Computed values

Task: estimate the r2SCAN meta-GGA result for Ca2Ni2P (C2/c).
Answer: L* (CIELAB colour) 76, a* -1, b* value 7 and colour coordinate C* (CIELAB) 7